First-principles data

| crystal | space group | functional | result |
|---|---|---|---|
| Ta3NbC4 | P-6m2 | r2SCAN | volume of the conventional unit cell 88.96 Å³; number of formula units Z 1; volume per atom 11.12 Å³ |
| Al1 In1 Mn2 | P4/mmm | r2SCAN | volume of the conventional unit cell 64.58 Å³; number of formula units Z 1 |
| RbK2VO4 | Pnma | r2SCAN | volume of the conventional unit cell (32 atoms) 572.5 Å³ |
| Li2 O2 Pt1 | Immm | r2SCAN | volume of the conventional unit cell (Z = 2) 104.4 Å³ |
| Hf2N2O | C2/c | r2SCAN | volume of the conventional unit cell 247.4 Å³; number of atoms in the cell 20 |
| calcium cyanamide (CaCN2) | R-3m | r2SCAN | volume of the conventional unit cell (hexagonal axes) 174.3 Å³; number of formula units Z 3 |
| Heusler YAu2In | - | PBEsol | volume of the conventional unit cell 326.5 Å³; number of atoms in the cell 16 |
| orthorhombic tridymite (silicon dioxide) | C2221 | BKS (force field) | volume of the conventional unit cell (Z = 8) 355.6 Å³; volume per atom 14.82 Å³ |
| Cd7 Cu16 Fe1 O32 | I-4 | r2SCAN+U | volume of the conventional unit cell (Z = 2) 1175 Å³; volume per atom 10.49 Å³ |
| ZrCo2P2 | I4/mmm | MACE-MPA-0 (machine-learned potential) | volume of the conventional unit cell (Z = 2) 126.7 Å³ |
| diiron boride (Fe2B) | I4/mcm | SevenNet-l3i5 (machine-learned potential) | volume of the conventional unit cell 108.3 Å³; number of formula units Z 4 |
| La5 Sb3 | P63/mcm | r2SCAN | volume of the conventional unit cell 530.7 Å³; number of formula units Z 2; volume per atom 33.17 Å³ |
| pyrochlore yttrium dititanate | - | revPBE+D3 | volume of the conventional unit cell (Z = 8) 1029 Å³ |
| Al1 In2 N2 Sb1 | P3m1 | PET-MAD-S 1.6 (machine-learned potential) | volume of the conventional unit cell (6 atoms) 110.9 Å³ |
| Fe3Ni2 | P4/mmm | EAM (force field) | volume of the conventional unit cell 114.3 Å³; number of atoms in the cell 10 |
| CdI2-type germanium diiodide | P-3m1 | r2SCAN+D4 | volume of the conventional unit cell (Z = 1) 108.7 Å³; volume per atom 36.23 Å³ |